Calculated properties

| formula | symmetry | system | method | remark | result |
|---|---|---|---|---|---|
| Na2SeO4 | Fddd | holes | HSE06 with spin–orbit coupling | The holes are so heavy that they may hop rather than move in bands, which the calculation assumes | 600 K Seebeck coefficient when doped to 1e+18 carriers per cubic centimeter 818 μV/K; 600 K Seebeck coefficient when doped to 1e+19 carriers per cubic centimeter 620 μV/K; 600 K Seebeck coefficient when doped to 1e+20 carriers per cubic centimeter 421 μV/K; 600 K Seebeck coefficient when doped to 1e+21 carriers per cubic centimeter 221 μV/K |
| SnBeAg2S4 | I-4 | conduction-band electrons | HSE06 with spin–orbit coupling | - | 600 K Seebeck coefficient when doped to 1e+18 carriers per cubic centimeter -398 μV/K; 600 K Seebeck coefficient when doped to 1e+19 carriers per cubic centimeter -209 μV/K; 600 K Seebeck coefficient when doped to 1e+20 carriers per cubic centimeter -72 μV/K |
| Al4BaO7 | Pnma | conduction-band electrons | HSE06 with spin–orbit coupling | - | 600 K Seebeck coefficient when doped to 1e+18 carriers per cubic centimeter -470 μV/K; 600 K Seebeck coefficient when doped to 1e+19 carriers per cubic centimeter -275 μV/K; 600 K Seebeck coefficient when doped to 1e+20 carriers per cubic centimeter -110 μV/K |
| AuLaBaTeSe2 | Cmcm | holes | r²SCAN with spin–orbit coupling | - | 600 K Seebeck coefficient when doped to 1e+18 carriers per cubic centimeter 584 μV/K; 600 K Seebeck coefficient when doped to 1e+19 carriers per cubic centimeter 387 μV/K; 600 K Seebeck coefficient when doped to 1e+20 carriers per cubic centimeter 198 μV/K; 600 K Seebeck coefficient when doped to 1e+21 carriers per cubic centimeter 62 μV/K |
| SrCaLaSbO6 | Pc | holes | HSE06 with spin–orbit coupling | The holes are so heavy that they may hop rather than move in bands, which the calculation assumes | 600 K Seebeck coefficient when doped to 1e+18 carriers per cubic centimeter 817 μV/K; 600 K Seebeck coefficient when doped to 1e+19 carriers per cubic centimeter 619 μV/K; 600 K Seebeck coefficient when doped to 1e+20 carriers per cubic centimeter 420 μV/K; 600 K Seebeck coefficient when doped to 1e+21 carriers per cubic centimeter 223 μV/K |
| RhZrSb | F-43m | holes | r²SCAN with spin–orbit coupling | The undoped crystal's own electrons and holes change the coefficient by 10 μV/K or more up to 10¹⁸ per cm³ at 900 K, and the second set's often at heavier doping and lower temperature too. Those values hang on the gap, and on giving electrons and holes the same relaxation time. HSE06 gives these bands a gap of 1.49 eV | 600 K Seebeck coefficient when doped to 1e+18 carriers per cubic centimeter 634 μV/K; 600 K Seebeck coefficient when doped to 1e+19 carriers per cubic centimeter 437 μV/K; 600 K Seebeck coefficient when doped to 1e+20 carriers per cubic centimeter 249 μV/K; 600 K Seebeck coefficient when doped to 1e+21 carriers per cubic centimeter 110 μV/K |
| K2SnO6H6 | R-3 | conduction-band electrons | HSE06 with spin–orbit coupling | - | 600 K Seebeck coefficient when doped to 1e+18 carriers per cubic centimeter -475 μV/K; 600 K Seebeck coefficient when doped to 1e+19 carriers per cubic centimeter -280 μV/K; 600 K Seebeck coefficient when doped to 1e+20 carriers per cubic centimeter -111 μV/K |
| LaTaO4 | Cmc21 | holes | r²SCAN with spin–orbit coupling | - | 600 K Seebeck coefficient when doped to 1e+18 carriers per cubic centimeter 808 μV/K; 600 K Seebeck coefficient when doped to 1e+19 carriers per cubic centimeter 610 μV/K; 600 K Seebeck coefficient when doped to 1e+20 carriers per cubic centimeter 412 μV/K; 600 K Seebeck coefficient when doped to 1e+21 carriers per cubic centimeter 214 μV/K |